| Compound | Symmetry | Theory | Result |
|---|---|---|---|
| V3MoRu2 | Cmmm | r2SCAN meta-GGA | bulk modulus K 262 GPa |
| Na₃OCl (110) (Pm3̄m) on top of Si (110) (Fd3̄m) | - | r²SCAN+rVV10 | work of separation 0.990 J/m^2; shortest film–substrate distance 1.60 Å; dipole potential step across the interface -2.49 eV |